Simulation summary

formula & space group & theory & result \\
\hline
2H-tungsten(IV) selenide & - & BEEF-vdW & unit cell volume 135.0 Å³; number of formula units Z 2 \\
tetragonal Ta$_4$Rh & I4/m & PBEsol & unit cell volume (10 atoms) 167.7 Å³ \\